DFT results

Compound, Symmetry, Case, Functional, Result
CaYIr2Ga, Imm2, -, r²SCAN+D3(BJ), density of states within about 0.2 eV of the Fermi level 0.513 states/eV per atom
monoclinic LiRhI4, "C2/m, No. 12", -, r²SCAN+rVV10 shifted to the HSE06 gap, refractive index at long wavelengths 2.76; electronic permittivity 7.63; refractive index at 589 nm 3.76; birefringence at long wavelengths 0.086; birefringence at 589 nm 0.309; onset of direct absorption at 1 per μm 1.90 eV
trigonal ScAl2F9, "P-3m1, No. 164", p-type conduction, HSE06 + SOC, highest power factor over relaxation time (300 K) 38 ×10¹⁰ W/(m K² s); highest power factor over relaxation time (600 K) 52 ×10¹⁰ W/(m K² s); highest power factor over relaxation time (900 K) 58 ×10¹⁰ W/(m K² s)
orthorhombic Y2CrVO8, "F222, No. 22", -, r²SCAN + SOC, "orbital moments (spins along c, Cr) -0.006 μB; orbital moments (spins along a, Cr) -0.013 μB"